(C4H8O2S2)(C4H6O4) (P-1)
functional: r2SCAN+rVV10
field gradient Vzz (S): -19.6 ×10²¹ V/m²
field gradient's asymmetry (S): 0.39
quadrupole coupling size (S): 33.0 MHz
highest NQR line (S): 16.9 MHz

Na2MnBr2Cl2 (Cmmm)
functional: r2SCAN+U+rVV10
field gradient Vzz (Cl): 3.37 ×10²¹ V/m²
field gradient's asymmetry (Cl): 0.06
quadrupole coupling size (Cl): 6.66 MHz
highest NQR line (Cl): 3.33 MHz

Cu3Ni3S8 (#166)
functional: r2SCAN
field gradient Vzz (Ni): -1.80 ×10²¹ V/m²
field gradient's asymmetry (Ni): 0.29
quadrupole coupling size (Ni): 7.05 MHz
highest NQR line (Ni): 3.58 MHz

Ti2VB4 (Immm)
functional: r2SCAN
field gradient Vzz (Ti): -1.56 ×10²¹ V/m²
field gradient's asymmetry (Ti): 0.44
quadrupole coupling size (Ti): 9.30 MHz
highest NQR line (Ti): 1.95 MHz
field gradient Vzz (V): -3.69 ×10²¹ V/m²
field gradient's asymmetry (V): 0.87

Ca2RhB (#160)
functional: r2SCAN+rVV10
field gradient Vzz (Rh): -0.23 ×10²¹ V/m²
field gradient's asymmetry (Rh): 0.00
field gradient Vzz (B): 1.19 ×10²¹ V/m²
field gradient's asymmetry (B): 0.00
quadrupole coupling size (B): 1.17 MHz
highest NQR line (B): 0.586 MHz

Ba2Ta6O15(TeO3)2 (#12)
functional: r2SCAN
field gradient Vzz (Ba): 10.6 ×10²¹ V/m²
field gradient's asymmetry (Ba): 0.12
quadrupole coupling size (Ba): 60.4 MHz
highest NQR line (Ba): 30.3 MHz
field gradient Vzz (Te): -47.9 ×10²¹ V/m²
field gradient's asymmetry (Te): 0.05

Rb5CuP2 (#194)
functional: r2SCAN+rVV10
field gradient Vzz (Cu): -10.3 ×10²¹ V/m²
field gradient's asymmetry (Cu): 0.00
quadrupole coupling size (Cu): 54.8 MHz
highest NQR line (Cu): 27.4 MHz
field gradient Vzz (P): -0.37 ×10²¹ V/m²
field gradient's asymmetry (P): 0.00

Ti5MoFe4 (#123)
functional: r2SCAN
field gradient Vzz (Mo): 2.36 ×10²¹ V/m²
field gradient's asymmetry (Mo): 0.00
quadrupole coupling size (Mo): 1.25 MHz
highest NQR line (Mo): 0.376 MHz

Na3FeB4O9 (#11)
functional: r2SCAN+U
field gradient Vzz (Fe): -2.52 ×10²¹ V/m²
field gradient's asymmetry (Fe): 0.73

MgIn6Bi2 (C2/c)
functional: r2SCAN+rVV10
field gradient Vzz (Mg): -1.18 ×10²¹ V/m²
field gradient's asymmetry (Mg): 0.93
quadrupole coupling size (Mg): 5.66 MHz
highest NQR line (Mg): 1.51 MHz
field gradient Vzz (Bi): -27.5 ×10²¹ V/m²
field gradient's asymmetry (Bi): 0.37

PbEu3I8 (P3m1)
functional: r2SCAN+rVV10
field gradient Vzz (Pb): 2.38 ×10²¹ V/m²
field gradient's asymmetry (Pb): 0.00

BiNbO4 (Cmc21)
functional: r2SCAN
field gradient Vzz (Bi): -21.0 ×10²¹ V/m²
field gradient's asymmetry (Bi): 0.21
quadrupole coupling size (Bi): 214 MHz
highest NQR line (Bi): 35.5 MHz
field gradient Vzz (Nb): 4.45 ×10²¹ V/m²
field gradient's asymmetry (Nb): 0.36